[DFT (r2SCAN)] Cs4SnGeI7Cl5 [P1]: energy of mixing from Cs4SnGeCl12 and Cs4SnGeI12 in the R-3m structure = 23.97 meV/atom